{"compound": "Sc3Rh4Cu", "space_group": "R-3m, rhombohedral", "system": "(10-10)-oriented surface, 6.4 Å slab", "method": "r2SCAN", "near-Fermi-level density of states (DOS, window half-width ≈ 0.2 eV) [states/eV per atom]": 0.522}
{"compound": "Hf3PdCu2Zn3", "space_group": "P-62m, hexagonal", "method": "optB88-vdW", "near-Fermi-level density of states (DOS, window half-width ≈ 0.2 eV) [states/eV per atom]": 0.672}
{"compound": "LaPtGe3", "space_group": "I4mm", "system": "(100) surface, 9.0 Å film", "method": "PBEsol", "remark": "doubtful", "near-Fermi-level density of states (DOS, window half-width ≈ 0.2 eV) [states/eV per atom]": 0.298}
{"compound": "NbTi3Si4", "space_group": "Pmm2, orthorhombic", "method": "HSEsol", "near-Fermi-level density of states (DOS, window half-width ≈ 0.2 eV) [states/eV per atom]": 0.357}
{"compound": "InGa4N3Sb2", "space_group": "Imm2, orthorhombic", "method": "PBEsol", "near-Fermi-level density of states (DOS, window half-width ≈ 0.2 eV) [states/eV per atom]": 0.304}
{"compound": "Ti2CrCo", "space_group": "P4/mmm, tetragonal", "method": "r2SCAN", "near-Fermi-level density of states (DOS, window half-width ≈ 0.2 eV) [states/eV per atom]": 0.859, "⟨vF⟩ [10⁵ m/s]": 2.736}
{"compound": "NbTa2Ge2Si4", "space_group": "Fmm2", "method": "vdW-DF3-opt1", "near-Fermi-level density of states (DOS, window half-width ≈ 0.2 eV) [states/eV per atom]": 0.302}
{"compound": "HfCoGa5", "space_group": "P4/mmm, tetragonal", "method": "r2SCAN", "near-Fermi-level density of states (DOS, window half-width ≈ 0.2 eV) [states/eV per atom]": 0.327}
{"compound": "ZrPt4Sn", "space_group": "F-43m, cubic", "method": "LDA (VWN)", "near-Fermi-level density of states (DOS, window half-width ≈ 0.2 eV) [states/eV per atom]": 0.514}
{"compound": "Ag4In5", "space_group": "C2/m", "method": "HSE06", "near-Fermi-level density of states (DOS, window half-width ≈ 0.2 eV) [states/eV per atom]": 0.269}
{"compound": "Sr3Fe2O5", "space_group": "Immm, orthorhombic", "system": "at p = 6 GPa", "method": "v2-sregTM", "remark": "doubtful: the cells may be in different spin or electronic states, so their differences needn't come from the stated change", "near-Fermi-level density of states (DOS, window half-width ≈ 0.2 eV) [states/eV per atom]": 0.358, "DOS spin polarization near EF [%]": -34.56}
{"compound": "Cu2InBi2", "space_group": "P21/m", "method": "r2SCAN", "remark": "doubtful", "near-Fermi-level density of states (DOS, window half-width ≈ 0.2 eV) [states/eV per atom]": 0.348}